Simulation summary

Crystal  Space group  System  Theory  one-shot GW bandgap correction ΔEg on top of HSE06 [eV]
LiCaBi  Pnma  -  derived from G0W0@HSE06  0.46
Ta4O7Cl5  Pmmm, No. 47  start: HSE06  derived from G0W0@HSE06  1.14
BaPtH4  C2/c  -  derived from G0W0@HSE06  0.99